[hybrid DFT (HSE06)] anhydrous cadmium sulfate (CdSO4) in No. 31, same cell size and shape as MgSO4: theoretical smallest valence-to-conduction band gap at the same k-point = 6.008 eV
[DFT-PBEsol] Sr2AlO4(100) surface in No. 139, thickness t = 9.4 Å: surface energy = 1.05 J m⁻²
[EV93] AlSn4(001) surface in No. 68, thickness t = 13.2 Å: WF = 3.80 eV
[r2SCAN+rVV10] Cs3Zr2Cl9 in No. 194: electric field gradient (EFG) Vzz at zirconium nuclei = -11.0 ×10²¹ V/m², ηQ(Zr) = 0.00, Zr NQCC (absolute value) = 46.7 MHz, max. NQR freq. (Zr) = 14.0 MHz
[r2SCAN+rVV10] HgZnS2 in I-42d, temperature: 300: lattice thermal conductivity along [001] at 300 K obtained by solving the BTE with r2SCAN force constants = 1.15 W/m-K
[DFT (r2SCAN)] V4WFe in P4/mmm: cell volume per atom = 13.4 A^3/atom
[DFT (r2SCAN)] NiSc2N2 in I4/mmm: G = 117 GPa, Young's modulus of elasticity = 291 GPa, Poisson's ratio = 0.24, density ρ = 5.01 g/cm3, B = 188 GPa, Ranganathan–Ostoja-Starzewski anisotropy index = 0.31
[DFT-PBEsol] CsSrSb in No. 129 (remark: doubtful): orientationally averaged effective hole mass (harmonic average) = 0.946 m_0
[HSE06+D3(BJ)] copper trifluoride (CuF3) in No. 12, -2.4% biaxial strain parallel to (001): wavenumber of the lowest-lying optical phonon at the Brillouin zone centre (negative if imaginary) = 174.5 cm-1
[DFT (r2SCAN)] Mn3GaC in No. 221: mean Bader effective charge QB of Mn = 0.72 e, mean Bader effective charge QB of Ga = -0.47 e, mean Bader effective charge QB of C = -1.70 e
[r2SCAN+rVV10 with HSE06 band edges] cuprous aluminum tetrabromide (CuAlBr4) in No. 112, Be_{Al}, in equilibrium with the host's decomposition products (remark: further charges may be stable): formation energy at the VBM for charge state -1 = 1.96 eV
[DFT (r2SCAN)] TiCuSiP in No. 129: real relative permittivity (n² − k²) at 633 nm = 5.2, imaginary relative permittivity (2nk) at 633 nm = 21
[r2SCAN+rVV10] C16H15N in No. 4: convex hull distance ΔE_hull = 127 meV atom⁻¹, cohesive energy (E_coh) = 5.14 eV per atom, density ρ = 1.27 g/cm3
[DFT (r2SCAN)] rocksalt potassium hydride: phonon free energy at 50 K = 65 meV atom⁻¹, phonon free energy at 100 K = 62 meV atom⁻¹, phonon free energy at 200 K = 47 meV atom⁻¹, phonon free energy at 298 K = 25 meV atom⁻¹, phonon free energy at 600 K = -79 meV atom⁻¹, phonon free energy at 1000 K = -271 meV atom⁻¹
[DFT (r2SCAN)] CaPtSn4 in No. 11: Ca 3d partial density of states at the Fermi level per eV per Ca atom = 0.20, Pt 5d partial density of states at the Fermi level per eV per Pt atom = 0.22, Sn 5s partial density of states at the Fermi level per eV per Sn atom = 0.085, Sn 5p partial density of states at the Fermi level per eV per Sn atom = 0.33
[PBEsol+DMFT] ZrVAs2 in P63mc, on the lattice of ZrTiAs2: maximum PM-phase persistent d-shell moment = 2.032 μ_B, largest equal-time local magnetic moment of any d shell = 2.584 μ_B
[DFT (r2SCAN)] MnPd5 in P-62m, (11-20) surface: surface energy = 1.57 J m⁻²
[DFT (LDA)] Li2MgPbSe4 in I-4: heat of formation = -0.81 eV per atom
[DFT (r2SCAN)] Ba3LaRh2O9 in No. 164: spontaneous magnetization = 0.16 T, DOS spin polarization at EF = -100 %
[r2SCAN+U] K2MnSnF6 in No. 148: theoretical bandgap energy = 3.25 eV
[r2SCAN with HSE06's shift] arsenic-selenium-sulfur glass (8 at.% As, 9 at.% Se and 83 at.% S) (remark: a learned potential made the glass; this method failed a lab check: Tauc gap, between like materials): theoretical optical band gap Eg from the Tauc plot = 2.197 eV
[DFT-PBEsol] Na2BaP2 in No. 139: wavenumber of the lowest-lying optical phonon at the Brillouin zone centre (negative if imaginary) = 91.12 cm-1
[hybrid DFT (HSE06)] Ra2CrNpO6 in No. 225: theoretical Eg^dir = 3.07 eV
[r2SCAN+rVV10] Cs2CrRhS4 in No. 15: b-axis hole effective mass = 2.8 m_0, mh* (5° from a*) = 4.2 m_0, hole effective mass at 5 degrees from the crystallographic c direction = 6.5 m_0